Rb2TiSe2S (P-1) / r²SCAN+rVV10 / electron m* at 3° relative to the a axis 4.9 m0 / effective electron mass at 6° to the [01−1] direction 45 m0
monoclinic BiAlSe (P21/m) / r²SCAN+rVV10 / effective electron mass in the b direction 0.26 m0 / electron m* at 6° relative to the a axis 0.53 m0 / electron m* at 6° relative to the a–b plane normal 4.7 m0
monoclinic LiTlIn2I4 (P2/m) / r²SCAN+rVV10 / conduction-band effective mass along the [101] axis 0.30 m0 / conduction-band effective mass along the [10−1] axis 0.39 m0 / effective electron mass in the b direction 0.56 m0
rhombohedral Li4CuH5 (R-3m) / r2SCAN meta-GGA / ab-plane effective electron mass 0.21 m0 / electron effective mass along the c axis 0.26 m0
tetragonal CrHfTiO6 (P42nm) / r²SCAN+U / ab-plane effective electron mass 5.3 m0 / electron effective mass along the c axis 3.5 m0
orthorhombic C8H6ClNO2 (P212121) / r²SCAN+rVV10 / me*[100] 3.0 m0 / effective electron mass in the b direction 24 m0 / electron effective mass along the c axis 46 m0
orthorhombic Ba5In2As6 (Pbam) / r²SCAN+rVV10 / electron effective mass along the c axis 0.21 m0 / effective electron mass in the b direction 0.32 m0 / me*[100] 1.6 m0
Zr3Ni4As4 (I-42m) / r2SCAN meta-GGA / ab-plane effective electron mass 0.60 m0 / electron effective mass along the c axis 2.0 m0
triclinic AlB12H12 (P-1) / r²SCAN+rVV10 / effective electron mass at 14° to the [101] direction 3.2 m0 / effective electron mass at 20° to the [10−1] direction 11 m0 / electron effective mass m* along a direction tilted 14° from the reciprocal axis b* 27 m0
tetragonal Rb2ThBr5Cl (I4mm) / r²SCAN+rVV10 / ab-plane effective electron mass 19 m0 / electron effective mass along the c axis 20 m0